Q: What does r²SCAN give for Cu2InGaSe2Te2 in C2 (+3% biaxial strain in the (001) plane)?
A: The mean atomic volume is 27.0 Å³ per atom.